DFT results

DFT-r2SCAN predicts that monoclinic Ag₅TeO₅ [C2/m, No. 12] has a resistivity times mean free path along worst axis of 510 ×10⁻¹⁶ Ω m².
DFT-r2SCAN gives rhombohedral Ga₄IrRh₂Ru [R-3m, No. 166] a volume of 13.5 Å³/atom.
DFT-r2SCAN predicts that trigonal ZnCdSeS [P3m1, No. 156] has a mean Bader charge (Cd) of 0.82 e, a mean Bader charge (Zn) of 0.95 e, a mean Bader charge (Se) of -0.82 e and a mean Bader charge (S) of -0.96 e.
DFT-r2SCAN gives W2NiIr [Pmmm] a unscreened plasma energy of free electrons of 5.52 eV, a least unscreened plasma energy over polarisations of 4.94 eV, a lowest plasmon of 15.29 eV, a sunlight absorbed by an opaque piece of 36 %, a daylight through a 10 nm film of 13 % and a width of hyperbolic range of 0.00 eV.
DFT-PBEsol gives SrMgGa3 [I-4m2] (on the lattice of SrMgAl3) a lowest optical phonon at the zone centre (negative if imaginary) of 82.17 cm⁻¹.
HSE06 + spin-orbit coupling gives holes in Ba3SrS4 [Cmmm] a Seebeck coefficient at 900 K (doping 1e+18 per cm³) of 785 μV/K, a Seebeck coefficient at 900 K (doping 1e+19 per cm³) of 587 μV/K, a Seebeck coefficient at 900 K (doping 1e+20 per cm³) of 391 μV/K and a Seebeck coefficient at 900 K (doping 1e+21 per cm³) of 206 μV/K.
r²SCAN+rVV10 gives monoclinic La₂GeS₅ [P2₁/c, No. 14] a bulk over shear modulus of 2.51, a longitudinal sound speed of 4.72 km/s, a transverse sound speed of 2.41 km/s, a mean sound speed of 2.70 km/s, a Debye temperature of 273 K and a minimum lattice thermal conductivity of 0.61 W/(m K).
r²SCAN+U+rVV10 predicts that monoclinic InMnKBr₄ [P2₁/m, No. 11] has a distance to the next valence band of its spin of 0.01 eV.